Calculated properties

SrSiO$_{4}$H$_{2}$ [Cc, no. 9] was studied in HSE06, where its electron complexity factor (HSE06) equals 1, its effective mass m* of electrons along the axis of smallest mass from the HSE06 hybrid functional equals 0.43 mₑ, its maximum eigenvalue of the electron effective mass tensor at the HSE06 level equals 0.47 mₑ, its minimum same-k energy spacing from the lowest conduction band to the next near the conduction band minimum in HSE06 equals 1.43 eV, its assured HSE06 conduction-band complexity factor equals 1 and its assured conduction-band density of states effective mass at the HSE06 level equals 0.44 mₑ.

Within HSE06, ilmenite-type zinc metastannate [R$\bar{3}$, no. 148] is found to have an electron complexity factor (HSE06) of 1, an effective mass m* of electrons along the axis of smallest mass from the HSE06 hybrid functional of 0.24 mₑ, a maximum eigenvalue of the electron effective mass tensor at the HSE06 level of 0.26 mₑ, an assured HSE06 conduction-band complexity factor of 1, an assured conduction-band density of states effective mass at the HSE06 level of 0.24 mₑ and a HSE06 minimum same-k energy spacing from the lowest conduction band to the next near the conduction band minimum (up to 5 eV) of 4.15 eV.